vdW-DF-cx run on Ge (germanium) finished: unit cell volume (8 atoms) = 188.8 Å³, volume per atom = 23.60 Å³
HSE12 run on CdCu4Zr in F-43m finished: volume of the unit cell = 350.7 Å³, number of atoms in the cell = 24
DFT (LDA) run on RbBiF6 in R-3 finished: volume of the unit cell (hexagonal axes) = 360.5 Å³, number of formula units Z = 3
DFT-PBE run on Bi3Zr3Mg2 in P63/mcm finished: cell volume V (Z = 2) = 392.3 Å³, volume per atom = 24.52 Å³
DFT-r2SCAN run on LaMgSr4 in Amm2 finished: volume of the conventional unit cell = 548.7 Å³, number of formula units Z = 2, volume per atom = 45.73 Å³
PET-OMat-S (machine-learned potential) run on Zn2SSe in Cm finished: conventional cell volume = 349.7 Å³, number of formula units Z = 4
DFT-PBEsol run on InHgPTe in R3m finished: conventional cell volume (hexagonal axes, Z = 3) = 353.9 Å³
DFT-PBEsol run on Ni5Lu in P6/mmm finished: cell volume (Z = 1) = 76.49 Å³
RPBE run on HgF2 in Fm-3m finished: volume of the conventional unit cell = 189.2 Å³, number of formula units Z = 4
DFT-r2SCAN run on Mg6Cr in Fm-3m (remark: not the ground state) finished: volume of the unit cell (Z = 4) = 651.1 Å³
HSEsol run on In2Cu3Pd4 in C2/m finished: unit cell volume = 262.9 Å³, number of atoms in the cell = 18
DFT-PBE run on rhombohedral BiFeO3 in R3c finished: volume of the unit cell (hexagonal axes) = 382.8 Å³, number of formula units Z = 6
PET-OMat-S (machine-learned potential) run on Al4NiRu4Ge in Cm finished: cell volume = 265.7 Å³, number of atoms in the cell = 20, volume per atom = 13.29 Å³
DFT-PBEsol run on Zr2Te3SeCl4 in Cm (remark: doubtful: it relaxed to a cell whose proportions differ from the given one's by over 8%) finished: unit-cell volume = 559.0 Å³, number of formula units Z = 2
DFT-PBEsol run on Zn3AuZr4 in P4/mmm finished: unit cell volume (Z = 1) = 145.7 Å³
PET-OMat-S (machine-learned potential) run on YLuO3 in P3m1 finished: unit cell volume = 66.06 Å³, number of formula units Z = 1